Calculated properties

crystal  space group  method  result
Cs2AgSbF11  P1  r²SCAN  unit cell volume (15 atoms) 274.5 Å³; volume per atom 18.30 Å³
cubic Ti6ZnGa  Pm-3, cubic  HSEsol  unit cell volume (Z = 1) 124.7 Å³; volume per atom 15.59 Å³